First-principles data

## Mn₃GaN in P4/mmm
r²SCAN results
theoretical density: 6.73 g/cm3
E_hull (compound itself excluded from the hull): 21 meV/atom
cohesion energy: 3.85 eV per atom
electronic DOS g(EF): 0.30 per eV per atom